DFT results

[r2SCAN] monoclinic BiNb2Ti4 (C2): mean Bader charge on titanium atoms = 0.65 e, mean Bader charge on niobium atoms = -0.61 e, mean Bader charge on bismuth atoms = -1.39 e